Simulation summary

When MgNi2O4 in Cmcm, No. 63 is calculated with PBEsol+DMFT, the Sommerfeld coefficient γ is 40.768 mJ/(mol K²).
We ran PBEsol+DMFT on HfMoZrCN2 in Cmcm (at 16 GPa) and found that its Sommerfeld coefficient γ is 9.900 mJ/(mol K²).